Simulation summary

## MoBeTe in Cmcm
r²SCAN results
formation enthalpy: -0.11 eV atom⁻¹